DFT results

Calculations on TiF3Cl in #221 with LAK yield a unit cell volume of 63.07 Å³ and a number of atoms in the cell of 5.

With r2SCAN+rVV10, we obtain for Rb2Hg3Te4 in #72 a cell volume (Z = 4) of 1313 Å³.

With PET-OMAD-S (machine-learned potential), we obtain for W2Ag in Fmmm a unit-cell volume of 191.7 Å³ and a number of formula units Z of 4.

Calculations on AlHf4N4 in I4/m with DFT (r2SCAN) yield a conventional cell volume (18 atoms) of 220.7 Å³ and a volume per atom of 12.26 Å³.

Calculations on RbAu2Ge2 in Cmcm with DFT-PBE yield a cell volume of 557.0 Å³, a number of atoms in the cell of 20 and a volume per atom of 27.85 Å³.

With PET-MAD-S 1.6 (machine-learned potential), we obtain for Ca3Bi2 in #164 (remark: doubtful: it relaxed to a cell whose proportions differ from the given one's by over 8%) a volume of the conventional unit cell (Z = 1) of 180.1 Å³.

Calculations on PtAg40Au15 in #1 with DFT (r2SCAN) yield a unit cell volume of 970.5 Å³ and a number of formula units Z of 1.

Calculations on CsCl-type EuS with DFT (r2SCAN) yield a unit cell volume (2 atoms) of 45.92 Å³.

Calculations on Ba8PtAs2 in C2/m with DFT (r2SCAN) yield a volume of the unit cell (Z = 2) of 1070 Å³.

Calculations on NdCu6O8Cl in #225 with DFT (r2SCAN) yield a unit-cell volume (64 atoms) of 798.1 Å³.

Calculations on Nb3Se4S2 in #12 with r2SCAN+rVV10 yield a conventional cell volume (Z = 2) of 384.1 Å³ and a volume per atom of 21.34 Å³.

Calculations on RhIn2 in #225 with r2SCAN-L yield a volume of the unit cell of 258.0 Å³, a number of formula units Z of 4 and a volume per atom of 21.50 Å³.

Calculations on α-Pt2Si with hybrid DFT (HSE06) yield a volume of the conventional unit cell of 91.95 Å³ and a number of atoms in the cell of 6.

With r2SCAN+rVV10, we obtain for CoN in #216 a unit cell volume (Z = 4) of 76.16 Å³.

With DFT-PBEsol, we obtain for InAl2As2Sb in #44 a unit cell volume (12 atoms) of 317.3 Å³.

With DFT (r2SCAN), we obtain for Zr6TiNb in I4/mmm a unit-cell volume of 351.0 Å³ and a number of atoms in the cell of 16.